compound; space group; theory; remark; result
orthorhombic Mg2Rh2B; Cmmm; r2SCAN; -; "unit cell volume (20 atoms) 280.4 Å³; volume per atom 14.02 Å³"
Nb2CAs MAX phase; -; LDA; -; volume of the conventional unit cell (Z = 2) 110.3 Å³
Cr3Si; Pm-3n; AM05; -; "volume of the conventional unit cell 88.19 Å³; number of formula units Z 2"
rhombohedral Li7P2Cl; R3m; r2SCAN; -; cell volume (hexagonal axes, 30 atoms) 495.3 Å³
tetragonal Ca5PtGe2; I4/mcm; r2SCAN; -; "unit cell volume (32 atoms) 849.3 Å³; volume per atom 26.54 Å³"
hexagonal BaPtP; P-6m2; r²SCAN+rVV10; -; "cell volume V 71.73 Å³; number of atoms in the cell 3; volume per atom 23.91 Å³"
Sr3Hg; Fm-3m; PET-OMAD-S (machine-learned potential); -; cell volume V (Z = 4) 596.3 Å³
triclinic Mg2Be6Te3Se5; P1; r²SCAN+rVV10; -; "volume of the unit cell 338.1 Å³; number of atoms in the cell 16"
orthorhombic Sn3GePb2; Imm2; PBE; -; "unit cell volume 441.9 Å³; number of formula units Z 2"
polar orthorhombic zirconia; -; rigid-ion Morse (force field); -; conventional cell volume (Z = 4) 137.0 Å³
trigonal Ag8Al7RhO16; P-3m1; r²SCANh; -; "unit cell volume 356.5 Å³; number of atoms in the cell 32; volume per atom 11.14 Å³"
hexagonal nitrogen (N); P63/mmc; HSE06+D3; doubtful: two programs disagree under rev-vdW-DF2; "unit cell volume 86.58 Å³; number of atoms in the cell 4"